Formula & Space group & Theory & Calculated bandgap [eV] \\
\hline
MgTi2W & P4/mmm & DFT-HSE06 & 0.0 \\